First-principles data

Crystal & Space group & Method & Longitudinal sound velocity v$_l$ (polycrystalline) [km/s] & Speed of sound (shear waves, polycrystal) [km/s] & θ$_D$ from the mean sound velocity [K] \\
\hline
Fe$_2$PdNi$_6$ & C2/m & PBEsol & 6.038 & 3.172 & 473.4 \\
Rh$_7$Si & Fm-3m & GFN1-xTB (tight binding) & 5.363 & 2.906 & 399.4 \\